Computed values

According to r2SCAN, Y3Co2Ni7 (space group R-3m, No. 166) has a bulk modulus B of 125 GPa.
At the HSE06 level, TaNiRhZn (space group I-4m2, No. 119) shows a formation energy from the elements of -0.50 eV atom⁻¹.
According to r2SCAN, La4Co3Cu (space group Pmm2) has a smallest cobalt–cobalt separation d_min of 2.34 angstrom, a first-neighbor distance r(Co–Cu) of 2.38 angstrom and a first-neighbor distance r(La–Co) of 2.41 angstrom.
According to r²SCAN+rVV10, AgCuAl2Te4 (space group I-42m, No. 121) has an average on-site IFC (Ag) of 63 N/m, an average on-site IFC (Cu) of 70 N/m, an average on-site IFC (Al) of 127 N/m and an average on-site IFC (Te) of 127 N/m.
According to r2SCAN, NbFe2In (space group Fm-3m, No. 225) (ε_biax = -1% in the (110) plane) has a volume of 13.9 Å³ per atom.
According to r2SCAN, AcIn(PO4)2 (space group P-3, No. 147) has an electron band mass of 0.52 m0.
At the r2SCAN level, ordered BaGa2.5Al1.5 (space group P-4m2, No. 115) shows an average QTAIM charge of Ba of 1.19 e, an average QTAIM charge of Ga of -0.57 e and an average QTAIM charge of Al of 0.16 e.
According to r2SCAN, Ti2NbGa (space group P4/mmm, No. 123) has a principal component of the electric field gradient at the titanium site of -2.71 ×10²¹ V/m², a quadrupole asymmetry parameter for titanium of 0.51, a magnitude of the Ti quadrupole coupling constant of 16.2 MHz, a highest zero-field quadrupole resonance frequency of the Ti nuclei of 3.37 MHz, a principal component of the electric field gradient at the niobium site of -4.27 ×10²¹ V/m² and a quadrupole asymmetry parameter for niobium of 0.00.